First-principles data

Calculations on orthorhombic magnesium manganese titanium sulfide MgMnTiS4 [Imma] with DFT-r2SCAN yield a magnitude of the Mn quadrupole coupling constant of 20.3 MHz, a highest nuclear quadrupole resonance frequency of manganese of 5.98 MHz, a titanium electric field gradient (V_zz) of 1.19 ×10²¹ V/m², a quadrupole asymmetry parameter for titanium of 0.60, a magnitude of the Ti quadrupole coupling constant of 7.08 MHz and a highest nuclear quadrupole resonance frequency of titanium of 1.46 MHz. With r²SCAN+rVV10, we obtain for NaBeInBr4 [P21/m] a magnitude of the Be quadrupole coupling constant of 0.041 MHz, a highest nuclear quadrupole resonance frequency of beryllium of 0.023 MHz, an indium electric field gradient (V_zz) of -1.92 ×10²¹ V/m², a quadrupole asymmetry parameter for indium of 0.62, a magnitude of the In quadrupole coupling constant of 35.9 MHz and a highest nuclear quadrupole resonance frequency of indium of 5.79 MHz.